Simulation summary

crystal; space group; method; conventional cell volume (16 atoms) [Å³]
ordered In0.75Ga0.25P0.5As0.5; Amm2, No. 38; PBEsol; 405.7